GGA-PBEsol gives In3NAs2 (No. 156) (-1% equibiaxial strain in (10-10)) a calculated Eg of 0.00 eV.